Compound & Space group & Theory & Result \\
\hline
cubic IrMnMoGe & F-43m & PET-OMat-S (machine-learned potential) & volume of the conventional unit cell 226.3 Å³; number of formula units Z 4 \\
rhombohedral Hg3CdS3Te & R3m & N12 & volume of the unit cell (hexagonal axes) 667.0 Å³; number of formula units Z 3 \\
orthorhombic PbSiGe2 & Amm2 & vdW-DF2 & cell volume 481.4 Å³; number of atoms in the cell 16 \\
trigonal Ta3SI4Cl3 & P3m1 & HSE06+D3 & conventional cell volume 284.5 Å³; number of formula units Z 1 \\